DFT results

La₂Co₂SiGeP₂ (P2₁/m, monoclinic), nonmagnetic calculation by HISS => calculated electronic band gap 0.00 eV
Rb₅AgO₂S (P4/mmm, tetragonal) by evGW@r²SCAN => calculated electronic band gap 3.53 eV
ZnSiO2(OH)2 (C2) by r²SCAN+D4 => calculated electronic band gap 4.17 eV
MgNi2Al (P4/mmm) by r²SCAN => calculated electronic band gap 0.00 eV
Sc4GeTe3 (Cmmm) by HSE06 => calculated electronic band gap 0.00 eV
SbSiSe (C2/m) by HSE06 => calculated electronic band gap 1.10 eV
WMo₂Se₆ (P3m1, trigonal) by r²SCAN+rVV10 => calculated electronic band gap 1.08 eV
GeSe (germanium selenide) (Pnma, orthorhombic) by HSE06 => calculated electronic band gap 0.44 eV; vs lab value: GeSe (orthorhombic): band gap = 1.2 eV (approximate value)
Y₄Co₁₈NiOs (Imm2, orthorhombic) by r²SCAN => calculated electronic band gap 0.00 eV
Mg2CaZnO4 (Pmm2) by HSE06 => calculated electronic band gap 4.17 eV
TiS (P-6m2) by HSE06 => calculated electronic band gap 0.00 eV
Ta₂Se₃ (P2₁/m, monoclinic), under biaxial strain of -2.4% in the (100) plane by mBEEF => calculated electronic band gap 0.00 eV